Calculated properties

* trigonal KLiUBr6 [No. 163]: r²SCAN+U volume of the unit cell 638.5 Å³, number of atoms in the cell 18
* BaSrZn [P4/mmm]: PET-MAD-S 1.6 (machine-learned potential) volume of the unit cell 241.7 Å³, number of formula units Z 2
* SrFePO5 [C2]: PBE+U volume of the unit cell 674.9 Å³, number of atoms in the cell 48
* BaSrF4 [Imma]: SevenNet-0+D3(BJ) (machine-learned potential) volume of the unit cell (48 atoms) 887.8 Å³
* Cs4Ce3YSe8 [R-3m]: r²SCAN+rVV10 volume of the unit cell (hexagonal axes) 1642 Å³, number of atoms in the cell 48
* B20 AuBe: r²SCAN volume of the unit cell (Z = 4) 102.9 Å³, volume per atom 12.86 Å³
* MgHg3Zn2S6 [P3m1]: PET-MAD-S 1.6 (machine-learned potential) volume of the unit cell (12 atoms) 279.1 Å³
* orthorhombic In2Al2As3N [No. 38]: r²SCAN volume of the unit cell (Z = 2) 348.2 Å³
* rhombohedral LiInPCl [No. 160]: PBE+D3(BJ) volume of the unit cell (hexagonal axes) 266.2 Å³, number of atoms in the cell 12
* orthorhombic Y3Lu3Al2O2 [No. 69]: PBEsol volume of the unit cell 785.4 Å³, number of atoms in the cell 40, volume per atom 19.63 Å³
* Na3Li5Te4 [P-43m]: r²SCAN volume of the unit cell 319.4 Å³, number of formula units Z 1, volume per atom 26.62 Å³
* orthorhombic FeTaO4 [No. 22]: PET-OMat-S (machine-learned potential) volume of the unit cell 307.2 Å³, number of atoms in the cell 24